DFT results

At the GGA-PBEsol level, V_Hg^{0} in tetragonal Be2CdHgTe4 [I-4, No. 82] (40-atom cell, from the pure elements) shows a defect formation energy of 1.9 eV.